Calculated properties

MnSb2O4 [P42/mbc] by r2SCAN+U and HSE06 → maximum polar-mode LO frequency ωLO 705 1/cm
Bi2TiO5 [C2/c] by DFT (r2SCAN) → maximum polar-mode LO frequency ωLO 818 1/cm
MnSO3 [R-3] by r2SCAN+U and HSE06 → maximum polar-mode LO frequency ωLO 992 1/cm
rhombohedral TiS2 [R-3m] by r2SCAN and r2SCAN+rVV10 → maximum polar-mode LO frequency ωLO 396 1/cm
monoclinic Ba2ZnSi2O7 [C2/c] by DFT (r2SCAN) → maximum polar-mode LO frequency ωLO 1051 1/cm
γ-LiAlSiO4 by DFT (r2SCAN) → maximum polar-mode LO frequency ωLO 1146 1/cm
BaSmCuS3 [Cmcm] by DFT (r2SCAN) → maximum polar-mode LO frequency ωLO 317 1/cm
rhombohedral CaHf(SO4)3 [R3c] by DFT (r2SCAN) → maximum polar-mode LO frequency ωLO 1327 1/cm
monoclinic CuS3O9 [Cc] by r2SCAN and HSE06 → maximum polar-mode LO frequency ωLO 1380 1/cm
tetragonal MnO2 [I4/m] by r2SCAN+U and HSE06 → maximum polar-mode LO frequency ωLO 812 1/cm
T′-Nd2CuO4 [I4/mmm] by r2SCAN and HSE06 → maximum polar-mode LO frequency ωLO 623 1/cm
bradleyite (Na3Mg(CO3)(PO4)) by DFT (r2SCAN) → maximum polar-mode LO frequency ωLO 1595 1/cm
monoclinic SrCO3 [P2_1/m] by DFT (r2SCAN) → maximum polar-mode LO frequency ωLO 1557 1/cm
tetragonal La3Si6N11 [P4bm] by DFT (r2SCAN) → maximum polar-mode LO frequency ωLO 1163 1/cm
rhombohedral Ba4ZrO6 [R-3c] by DFT (r2SCAN) → maximum polar-mode LO frequency ωLO 520 1/cm
hexagonal La3FeAlS7 [P6_3] by r2SCAN and HSE06 → maximum polar-mode LO frequency ωLO 495 1/cm